[HSE06 + SOC] α-LaS2 (P21/c, no. 14), electrons: thermopower S with 1e+18 carriers/cm³ at room temperature = -377 μV K⁻¹, thermopower S with 1e+19 carriers/cm³ at room temperature = -189 μV K⁻¹, thermopower S with 1e+20 carriers/cm³ at room temperature = -55 μV K⁻¹
[r²SCAN] (11-20)-oriented Ni2AgAl3 surface (P3m1, no. 156), 8.3 Å thin film: computed band-gap energy = 0.00 eV
[r²SCAN] BaPdV2O8 (P-3, no. 147): K/μ = 1.31, longitudinal elastic wave velocity (v_l) = 4.38 km/s, shear sound velocity = 2.69 km/s, mean sound velocity v_m = 2.97 km/s, Debye characteristic temperature = 365 K, minimum lattice contribution to the thermal conductivity = 0.93 W/m-K
[r2SCAN+rVV10] orthorhombic BaBr2: dE_g/dP = -77.6 meV/GPa, computed ∂E_g/∂(ln V) = 2.38 eV, computed volume deformation potential of the minimum direct band gap = 2.38 eV, inverse volume compressibility = 30.6 GPa [experiment: bulk modulus = 38.6 GPa]